* amorphous Co-B alloy (21 at.% B, balance Co): DFT (r2SCAN) (remark: a learned potential made the glass) density (d) 8.355 g/cm³, mean number of nearest neighbours 12.175, mean bond length ⟨d⟩ 2.396 Å, ΔE_f 0.033 eV/atom
* BaSiN2 (Cmce, No. 64), native silicon interstitial, Δμ at the growth limit of lowest defect ΔH_f: r2SCAN with HSE06 band edges (remark: further charges may be stable) formation energy with the Fermi level at midgap 6.07 eV
* InGaZnO4 (IGZO) (P2/m, No. 10), hafnium–vacancy defect pair (Hf(In)–V(Ga)), ordered alloy structure: DFT (r2SCAN) (remark: Hf_In–v_Ga(+2) can rearrange into a lower defect; the host may rearrange around Hf_In–v_Ga(+2); the host may rearrange around Hf_In–v_Ga(+1); Hf_In–v_Ga can rearrange into a lower defect) (2+/+) charge transition level above the VBM -0.03 eV
* Sr24CrHf5O36 (P-3), (120) surface: DFT (r2SCAN) surface energy 0.86 J m-2
* brezinaite (Cr3S4) (C2/m, No. 12), (001) surface, outermost layer S, subsurface Cr: DFT (r2SCAN) workfunction 5.45 eV
* CdPb5Se3Te3 (P3m1, No. 156): DFT (PBEsol) frequency of the lowest Γ-point optical mode (negative values denote imaginary frequencies) 28.02 cm⁻¹
* V2KSbO8 (Pnma, No. 62): DFT (r2SCAN) bulk modulus B_0 37 GPa
* Ni3In (P63/mmc), +4.5% biaxial strain in the (11-20) plane: DFT (PBEsol) magnetic moment per atom 0.13 μB/atom
* LiLuF4 (LLF) (I41/a, No. 88): PBEsol, at the ground state's structure estimated energy of the trivalent cerium 5d state below the bottom of the conduction band 1.38 eV
* Al3BC (P63/mmc, No. 194), holes: HSE06 + spin-orbit coupling Seebeck coefficient at 300 K and a carrier concentration of 1e+18 cm⁻³ 528 μV/K, Seebeck coefficient at 300 K and a carrier concentration of 1e+19 cm⁻³ 332 μV/K, Seebeck coefficient at 300 K and a carrier concentration of 1e+20 cm⁻³ 151 μV/K, Seebeck coefficient at 300 K and a carrier concentration of 1e+21 cm⁻³ 38 μV/K
* SrLuCuTe3 (Cmcm): r2SCAN+rVV10 energy above hull (E_hull) 0.0 meV/atom, E_coh 4.39 eV/atom, theoretical density 6.87 g/cm³, ΔE_f with SOC -1.348 eV/atom
* Fe5(TeO3)6Cl2 (P1): r2SCAN+U+rVV10 absolute difference between majority- and minority-spin VBM energies 0.89 eV, energy separation between the spin-up and spin-down conduction band minima 0.26 eV
* Xe (Im-3m), at 2 GPa: PET-OMat-S+D3(BJ) (machine-learned potential) mean atomic volume 44.6 Å³ per atom
* Cs2Te3 (Cmc21, No. 36): r2SCAN + spin-orbit coupling (remark: The undoped crystal's own electrons and holes change the coefficient by 10 μV/K or more up to 10¹⁸ per cm³ at 600 K and up to 10¹⁹ at 900 K, and the second set's often at heavier doping and lower temperature too. Those values, of which some even have their sign reversed, hang on the gap, and on giving electrons and holes the same relaxation time. r2SCAN usually makes a gap too narrow. HSE06 gives these bands a gap of 1.08 eV) intrinsic Seebeck coefficient at 600 K -468 μV/K, intrinsic Seebeck coefficient at 900 K -352 μV/K
* CrSr2N3 (Cmcm, No. 63): DFT (r2SCAN) Sr 4d projected DOS at the Fermi level (states/eV per Sr atom) 0.17, Cr 3d projected DOS at the Fermi level (states/eV per Cr atom) 1.04, N 2p projected DOS at the Fermi level (states/eV per N atom) 0.17
* Mo2GaCuO8 (C2/c, No. 15): DFT (r2SCAN) theoretical density 5.92 g/cm³, ΔE vs. competing phases -3 meV/atom, E_coh 5.26 eV/atom
* Zn2Pd5Mn (I4/mmm, No. 139): DFT (r2SCAN) manganese 3d occupation number per atom 5.4, occupied Mn 3d band center relative to the Fermi level -3.17 eV, palladium 4d occupation number per atom 9.5, occupied Pd 4d band center relative to the Fermi level -2.89 eV, zinc 3d occupation number per atom 10, occupied Zn 3d band center relative to the Fermi level -7.35 eV
* Hf2Te (C2/m, No. 12), (001) biaxial strain, ε_∥ = +3%, ε_⊥ = 0: DFT (PBEsol) calculated energy band gap 0.00 eV
* C8H4O4Sn (C2): hybrid DFT (HSE06) calculated min. direct gap 3.45 eV, calculated band gap with SOC 3.42 eV, calculated smallest direct gap including spin–orbit coupling (SOC) 3.44 eV
* InPt3Sr2Ge4 (P-4m2, No. 115): DFT (r2SCAN) platinum 5d occupation number per atom 9.1, occupied Pt 5d band center relative to the Fermi level -3.61 eV, indium 5s occupation number per atom 1.1, occupied In 5s band center relative to the Fermi level -6.50 eV, indium 5p occupation number per atom 2.2, occupied In 5p band center relative to the Fermi level -4.27 eV
* VTaCa2O6 (P-1, No. 2): r2SCAN+U bulk modulus B_0 176 GPa
* MnBr2 (manganese bromide) (P-3m1, No. 164): r2SCAN+U+rVV10 elastic stiffness C11 60.6 GPa, elastic stiffness C12 19.2 GPa, elastic stiffness C13 9.1 GPa, elastic stiffness C33 25.2 GPa, elastic stiffness C44 6.2 GPa, elastic stiffness C14 -1.8 GPa
* SnNiHf2 (P21/m, No. 11): DFT (r2SCAN) unscreened free-carrier plasma energy ħω_p 3.69 eV, minimum unscreened ħω_p over polarizations 2.68 eV, lowest volume plasmon energy E_p 16.36 eV, plasmonic figure of merit −ε′/ε″ at 633 nm 0.01, solar absorptance of an opaque sample 47 %, fraction of daylight transmitted by a 10-nm-thick film 37 %
* Fr2AgGaF6 (Fm-3m): r2SCAN+D3(BJ)-ATM (remark: doubtful) hole effective mass (harmonic mean over directions) 2.452 m_0